DFT results

orthorhombic Cu5 Ga7 Sc1 [Imm2, no. 44] was studied in DFT (r2SCAN), where its C11 equals 175 GPa, its C12 equals 77.3 GPa, its C13 equals 66.8 GPa, its C22 equals 165 GPa, its C23 equals 82.3 GPa and its C33 equals 224 GPa. Within DFT (r2SCAN), tetragonal Ge1 Zr3 [P42/n, no. 86] is found to have a C16 of -1.1 GPa. Ba6N2Te3 [R-3c] was studied in r2SCAN+rVV10, where its C11 equals 71.0 GPa, its C12 equals 23.5 GPa, its C13 equals 15.8 GPa, its C33 equals 73.3 GPa, its C44 equals 14.7 GPa and its C14 equals 0.4 GPa. triclinic C13H10Cl2O3S [P-1, no. 2] was studied in r2SCAN+rVV10, where its C44 equals 4.9 GPa, its C55 equals 4.9 GPa, its C66 equals 5.4 GPa, its C14 equals -1.1 GPa, its C15 equals -0.6 GPa and its C16 equals -2.7 GPa. Within DFT (r2SCAN), orthorhombic Rh1 Y1 Zn1 [Cmcm, no. 63] is found to have a C11 of 167 GPa, a C12 of 90.9 GPa, a C13 of 99.3 GPa, a C22 of 166 GPa, a C23 of 75.8 GPa and a C33 of 138 GPa. Within DFT (r2SCAN), monoclinic Ta4 Ti1 W1 [C2/m, no. 12] is found to have a C46 of -1.2 GPa. Within DFT (r2SCAN), monoclinic Ba2 O8 Ru3 [C2/m, no. 12] is found to have a C11 of 143 GPa, a C12 of 69.4 GPa, a C13 of 93.2 GPa, a C22 of 197 GPa, a C23 of 122 GPa and a C33 of 194 GPa. Within r2SCAN+U, monoclinic Ca2 Cr1 F6 [P21/c, no. 14] is found to have a C11 of 91.1 GPa, a C12 of 33.1 GPa, a C13 of 25.8 GPa, a C22 of 40.9 GPa, a C23 of 33.9 GPa and a C33 of 49.8 GPa. Within DFT (r2SCAN), orthorhombic B4 Li1 Na1 O7 [Fdd2, no. 43] is found to have a C11 of 139 GPa, a C12 of 32.5 GPa, a C13 of 37.2 GPa, a C22 of 144 GPa, a C23 of 61.4 GPa and a C33 of 76.7 GPa. Within r2SCAN+rVV10, C26H26Cu2N8O8 [P-1] is found to have a C44 of 10.2 GPa, a C55 of 9.8 GPa, a C66 of 18.0 GPa, a C14 of 0.0 GPa, a C15 of -4.7 GPa and a C16 of -14.6 GPa. Within DFT (r2SCAN), tetragonal Al1 Ba1 Si1 Zn2 [I4mm, no. 107] is found to have a C11 of 101 GPa, a C12 of 29.2 GPa, a C13 of 42.7 GPa, a C33 of 99.3 GPa, a C44 of 57.1 GPa and a C66 of 39.7 GPa. Within DFT (r2SCAN), orthorhombic Cu1 S1 Sc1 Sr1 Te2 [Cmcm, no. 63] is found to have a C44 of 32.0 GPa, a C55 of 27.0 GPa and a C66 of 38.1 GPa.